| Compound | Symmetry | Theory | Remark | Result |
|---|---|---|---|---|
| rock-salt barium oxide | - | DFT (PBEsol) | - | cell volume V (Z = 4) 165.4 Å³; volume per atom 20.67 Å³ |
| Sr2CoAuN | P4/mmm | hybrid DFT (HSE06) | - | cell volume (5 atoms) 103.0 Å³ |
| Zr$_2$GeAsTe$_2$ | P-4m2, no. 115 | optB86b-vdW | - | unit-cell volume 139.1 Å³; number of formula units Z 1; volume per atom 23.19 Å³ |
| NbTi$_2$CP$_2$ | P3m1, no. 156 | DFT (PBEsol) | - | unit-cell volume (Z = 1) 81.28 Å³; volume per atom 13.55 Å³ |
| BiNi2GaO6 | R3 | DFT (LDA) | - | unit-cell volume (hexagonal axes) 304.3 Å³; number of formula units Z 3 |
| AlPS4 | I222 | PET-OMAD-S+D3(BJ) (machine-learned potential) | doubtful: it relaxed to a cell whose proportions differ from the given one's by over 8% | volume of the unit cell 262.0 Å³; number of formula units Z 2; volume per atom 21.83 Å³ |
| Zr$_4$S$_7$Se | P3m1, no. 156 | PET-MAD-S 1.6+D3(BJ) (machine-learned potential) | - | volume of the unit cell 276.7 Å³; number of formula units Z 1; volume per atom 23.05 Å³ |
| As$_2$SnTeSe$_4$ | P1, no. 1 | PET-OMAD-S+D3(BJ) (machine-learned potential) | - | unit-cell volume 210.8 Å³; number of atoms in the cell 8; volume per atom 26.35 Å³ |
| Li4MnPd5 | P4/mmm | DFT (PBEsol) | not the ground state | cell volume V (Z = 1) 130.6 Å³ |
| cubic perovskite yttrium orthoaluminate | Pm-3m, no. 221 | DFT (PBEsol) | - | volume of the conventional unit cell 49.70 Å³; number of formula units Z 1 |
| WAu3 | P63/mmc | DFT (r2SCAN) | - | unit cell volume 136.5 Å³; number of formula units Z 2 |
| chalcopyrite zinc germanium arsenide | I-42d, no. 122 | DFT (PBEsol) | - | unit cell volume 357.7 Å³; number of atoms in the cell 16 |
| CdMgTeSe | R3m, no. 160 | r2SCAN+rVV10 | - | cell volume V (hexagonal axes, 12 atoms) 364.6 Å³ |
| Co$_4$Fe | I4/m, no. 87 | DFT (PBEsol) | - | cell volume V 105.9 Å³; number of atoms in the cell 10 |
| Be$_4$Au$_3$Pd | R3, no. 146 | DFT (r2SCAN) | - | unit cell volume (hexagonal axes) 301.2 Å³; number of atoms in the cell 24 |
| V$_2$Hf$_4$O$_{11}$ | C2/m, no. 12 | DFT (PBE) | - | unit cell volume 455.3 Å³; number of atoms in the cell 34 |
| In3AsSb2 | F222 | DFT (r2SCAN) | - | cell volume V 623.8 Å³; number of atoms in the cell 24 |
| CsTa2CP2 | P4/mmm | DFT (PBE) | - | cell volume V 138.1 Å³; number of formula units Z 1 |
| NaSr4B3N6 | Im-3m | DFT (r2SCAN) | - | cell volume 427.8 Å³; number of formula units Z 2 |
| Hg8SSe7 | P3m1 | Stillinger-Weber (force field) | - | unit cell volume 443.7 Å³; number of formula units Z 1; volume per atom 27.73 Å³ |
| RhYGe$_2$ | Immm, no. 71 | DFT (r2SCAN) | - | unit cell volume 601.9 Å³; number of atoms in the cell 32 |
| B2 TiRh | Pm-3m | revPBE | - | conventional cell volume (Z = 1) 30.54 Å³; volume per atom 15.27 Å³ |
| Tl2BiW3O12 | R-3m | DFT (r2SCAN) | - | unit cell volume (hexagonal axes) 869.9 Å³; number of atoms in the cell 54 |
| BaMgTe2 | Cmcm | PET-OMat-S (machine-learned potential) | - | volume of the conventional unit cell (16 atoms) 601.3 Å³ |
| Na$_2$K$_2$OSe | P4mm, no. 99 | DFT (PBEsol) | - | conventional cell volume 133.4 Å³; number of atoms in the cell 6 |
| Lu2Sn2O7 | Fd-3m | r2SCAN+rVV10 | - | unit cell volume (88 atoms) 1084 Å³ |
| Ta$_4$SeS$_7$ | R3m, no. 160 | rVV10 | - | cell volume (hexagonal axes) 747.9 Å³; number of formula units Z 3 |
| RhInF$_6$ | C2/m, no. 12 | r2SCAN+D3(BJ) | - | volume of the unit cell (Z = 2) 210.1 Å³; volume per atom 13.13 Å³ |
| CdAg | Fd-3m, no. 227 | PET-OMat-S (machine-learned potential) | - | volume of the unit cell 312.1 Å³; number of atoms in the cell 16; volume per atom 19.51 Å³ |
| Co$_2$O$_5$P | Imma, no. 74 | r2SCAN+U | - | volume of the unit cell 351.4 Å³; number of formula units Z 4 |
| Al$_3$Mn$_6$MgAs$_3$ | P-6m2, no. 187 | PET-OMat-S (machine-learned potential) | - | unit-cell volume 186.9 Å³; number of formula units Z 1 |
| tetragonal barium metaplumbate | I4/mcm, no. 140 | MACE-MPA-0 (machine-learned potential) | - | cell volume 328.2 Å³; number of atoms in the cell 20 |